First-principles data

Formula & Space group & Functional & Result \\
\hline
ScNbB$_4$ & P6/mmm, #191 & r2SCAN & NN B–B separation 1.78 angstrom; d$_{NN}$(Nb–B) 2.46 angstrom; d$_{NN}$(Sc–B) 2.51 angstrom \\
trigonal BiCrO$_6$U & P-31c & r2SCAN+U & d$_{NN}$(Cr–O) 2.00 angstrom; d$_{NN}$(U–O) 2.09 angstrom; d$_{NN}$(Bi–O) 2.38 angstrom \\